DFT results

orthorhombic FeBa$_{2}$SbO$_{6}$ in Cmmm, #65
functional: r²SCAN+U
volume of the unit cell (Z = 4): 536.8 Å³

orthorhombic sodium palladium arsenide (Na$_{2}$PdAs$_{2}$) in Cmcm, #63
functional: PET-MAD-S 1.6+D3(BJ) (machine-learned potential)
volume of the unit cell: 430.5 Å³
number of formula units Z: 4

tetragonal cerium cadmium copper oxide (CeCdCuO$_{4}$) in I4mm, #107
functional: DFT-PBEsol
volume of the unit cell (14 atoms): 172.8 Å³

monoclinic vanadium cadmium oxide (V$_{4}$CdO$_{8}$) in C2/m, #12
functional: PBE+U
volume of the unit cell: 343.7 Å³
number of formula units Z: 2
volume per atom: 13.22 Å³

CaNi3Ga2 in P6/mmm
functional: DFT-r2SCAN
volume of the unit cell: 88.80 Å³
number of atoms in the cell: 6

orthorhombic calcium magnesium cobalt sulfide (Ca$_{4}$MgCo$_{3}$S$_{8}$) in Fmm2, #42
functional: DFT-PBEsol
volume of the unit cell (Z = 4): 1166 Å³

tetragonal Sc-Ir-Au compound ScIrAu$_{2}$ in P4/mmm, #123
functional: DFT-r2SCAN
volume of the unit cell: 66.40 Å³
number of atoms in the cell: 4

Hg2AsCl in R3m
functional: RPBE
volume of the unit cell (hexagonal axes, 12 atoms): 417.3 Å³